When orthorhombic copper metagermanate is calculated with rVV10 (remark: not the ground state), the unit-cell volume (Z = 2) is 123.4 Å³.
We ran rev-vdW-DF2 on hexagonal Cl1 Ga2 N1 [No. 187] and found that its cell volume (Z = 2) is 163.0 Å³ and its volume per atom is 20.38 Å³.
When rhombohedral Au2 Ni1 Sr6 [No. 148] is calculated with r²SCAN, the unit cell volume (hexagonal axes) is 1087 Å³ and the number of formula units Z is 3.
We ran r²SCAN on trigonal Pt2 Sc3 [No. 164] and found that its volume of the conventional unit cell (Z = 1) is 101.5 Å³.
When Hf2GaSnB2 [Imm2] is calculated with r²SCAN, the cell volume V is 374.2 Å³ and the number of formula units Z is 4.
We ran r²SCAN+SOC on hexagonal Au1 Hf4 N2 S1 [No. 187] and found that its volume of the unit cell is 120.1 Å³, its number of atoms in the cell is 8 and its volume per atom is 15.01 Å³.
We ran vdW-DF2 on trigonal Ga1 H1 Li1 Sb1 [No. 156] and found that its volume of the conventional unit cell is 90.03 Å³ and its number of atoms in the cell is 4.
When hexagonal Ba1 Cu1 [No. 194] is calculated with r²SCAN+rVV10, the unit cell volume (Z = 4) is 278.5 Å³.